With DFT-r2SCAN, we obtain for Mg6ZnSn [P4/mmm] (remark: metallic, and in good metals electrons carry most of the heat) a K/μ of 1.94, a longitudinal sound velocity of 4.92 km/s, a shear sound velocity of 2.72 km/s, an average sound velocity of 3.03 km/s, a Θ_D of 327 K and a κ_min of 0.76 W m⁻¹ K⁻¹.
Calculations on Rh₉Ir₂Pt [P4/mmm, No. 123] with DFT-r2SCAN yield a mean Bader basin volume V_Bader of Rh of 13.4 Å^3, a mean Bader basin volume V_Bader of Ir of 15.2 Å^3 and a mean Bader basin volume V_Bader of Pt of 15.9 Å^3.
Calculations on Mn₄P₆N₁₂S [I-43m, No. 217] (temperature: 600 K) with DFT-r2SCAN yield a lattice thermal conductivity κ_pure of isotopically pure material of 12 W m⁻¹ K⁻¹, a C_V/V of 2.81 MJ/(m³ K), a heat-capacity-weighted relative anharmonic linewidth (% of phonon frequency) of 1.6 and a third-order anharmonic force in classically sampled thermal configurations as a percent of the harmonic force of 17.
With r²SCAN with HSE06 band edges, we obtain for VZn₃/AlN (000-1) (remark: this method failed its lab check) an n-type barrier height of 3.27 eV and a p-type barrier height of 2.34 eV.